Calculated properties

Formula & Symmetry & Theory & Result \\
\hline
CsCuNpS3 & Cmcm & r2SCAN+rVV10 & average Cs vibrational frequency ωav 63 cm^-1; average Cu vibrational frequency ωav 129 cm^-1; average Np vibrational frequency ωav 107 cm^-1; average S vibrational frequency ωav 236 cm^-1 \\
Ba3Cu3Sc4O12 & I4/mcm & r2SCAN meta-GGA & average Ba vibrational frequency ωav 92 cm^-1; average Cu vibrational frequency ωav 213 cm^-1; average Sc vibrational frequency ωav 293 cm^-1; average O vibrational frequency ωav 383 cm^-1 \\